DFT results

At the r²SCAN+rVV10 level, monoclinic AuGaTiS4 in C2/m shows a unit cell volume of 600.6 Å³, a number of formula units Z of 4 and a volume per atom of 21.45 Å³.